DFT results

WNi₄ [No. 166] | r2SCAN | unit cell volume (hexagonal axes, 15 atoms): 178.9 Å³
CsCl-type RhFe | r2SCAN | unit cell volume (Z = 1): 26.79 Å³ | volume per atom: 13.40 Å³